When face-centered cubic lithium is calculated with DFT (r2SCAN), the unit cell volume is 84.11 Å³, the number of atoms in the cell is 4 and the volume per atom is 21.03 Å³. When Tl2CdCl8 (space group C2/m) is calculated with r²SCAN+rVV10, the volume of the conventional unit cell is 594.0 Å³ and the number of formula units Z is 2. When Na2ZnSiTe4 (space group I-4) is calculated with DFT (r2SCAN), the conventional cell volume (Z = 2) is 525.7 Å³. When Al2TiS4 (space group P-3m1) is calculated with r²SCAN+rVV10, the unit cell volume (Z = 1) is 141.0 Å³ and the volume per atom is 20.14 Å³. We ran DFT (r2SCAN) on ScB2C (space group Pbam) and found that its conventional cell volume is 148.8 Å³ and its number of formula units Z is 4. When SrZrSi2O7 (space group C2) is calculated with DFT (r2SCAN), the cell volume V is 284.2 Å³, the number of atoms in the cell is 22 and the volume per atom is 12.92 Å³. We ran revTPSS on luberoite (Pt5Se4) and found that its cell volume is 333.4 Å³ and its number of atoms in the cell is 18. When Zr4AgIn (space group P2/m) is calculated with DFT (r2SCAN), the volume of the unit cell is 130.6 Å³, the number of atoms in the cell is 6 and the volume per atom is 21.77 Å³. When Pt2Cu (space group I4/mmm) is calculated with DFT-PBE, the cell volume V (Z = 2) is 86.67 Å³ and the volume per atom is 14.44 Å³. We ran r²SCAN+U on Cu2Mn3O8 (space group C2/m) and found that its conventional cell volume (Z = 2) is 261.8 Å³. We ran PET-OMAD-S (machine-learned potential) on Ru3Mo3Al2 (space group R32) and found that its volume of the unit cell (hexagonal axes) is 343.3 Å³, its number of atoms in the cell is 24 and its volume per atom is 14.31 Å³. We ran r²SCAN+rVV10 on Ba2Cu3AgSb4 (space group P-4m2) and found that its unit cell volume (10 atoms) is 240.7 Å³. When Sc2PN (space group R-3m) is calculated with DFT (LDA), the conventional cell volume (hexagonal axes, 12 atoms) is 166.9 Å³. When Pt (space group Fm-3m) is calculated with DFT-PBEsol, the unit cell volume (4 atoms) is 60.14 Å³. We ran LAK on Cd5S2Te3 (space group I-4m2) and found that its volume of the conventional unit cell is 654.3 Å³, its number of formula units Z is 2 and its volume per atom is 32.72 Å³. We ran MS-PBEl on Mg4S2SeTe (space group Amm2) and found that its unit cell volume is 427.1 Å³, its number of atoms in the cell is 16 and its volume per atom is 26.70 Å³.